DFT results

With r2SCAN meta-GGA, we obtain for ScZrTaB6 (space group P6mm) a density of 7.24 g/cm³, an energy above competing phases of -61 meV/atom, a cohesive energy of 7.05 eV/atom and a states at Fermi level of 0.12 per eV per atom.
With r2SCAN meta-GGA, we obtain for ThRhAs (space group P6$_{3}$/mmc, hexagonal) a density of 10.87 g/cm³, an energy above competing phases of -58 meV/atom, a cohesive energy of 6.05 eV/atom and a states at Fermi level of 0.18 per eV per atom.